Computed values

HSE06 gives the silver scandium aluminum telluride Ag2ScAlTe4 (space group I-4, No. 82) a calculated E_g (direct) of 2.50 eV, a calculated E_g^SOC of 2.06 eV and a calculated direct gap E_g,dir with spin-orbit coupling included of 2.36 eV.
r2SCAN+rVV10 gives Ca2AgSbSe4 (space group P2/m, No. 10) an energy above the hull (EAH) of 102 meV/atom, a cohesive energy of 3.83 eV atom⁻¹, a mass density of 5.22 g/cm³ and an E_form (SOC) of -1.176 eV atom⁻¹.
r2SCAN + spin-orbit coupling gives anti-bixbyite zinc nitride (remark: The undoped crystal's own electrons and holes change the coefficient by 10 μV/K or more up to 10¹⁹ per cm³ at 300 K, up to 10²⁰ at 600 K and up to 10²⁰ at 900 K, and the second set's often at heavier doping and lower temperature too. Those values, of which some even have their sign reversed, hang on the gap, and on giving electrons and holes the same relaxation time. r2SCAN usually makes a gap too narrow. HSE06 gives these bands a gap of 0.93 eV) an intrinsic σ/τ at 300 K of 0.20 ×10¹⁸ per Ω m s, an intrinsic σ/τ at 600 K of 1.1 ×10¹⁸ per Ω m s and an intrinsic σ/τ at 900 K of 2.4 ×10¹⁸ per Ω m s.
r2SCAN+rVV10 gives ScPSe2S2 (space group P-1, No. 2) (at 600 K) a cubic force at classical thermal amplitudes (% of harmonic) of 24, a 4ph percentage of the scattering rate of heat-carrying modes of 12 and a wave-like tunneling share of κ_L in percent of 15.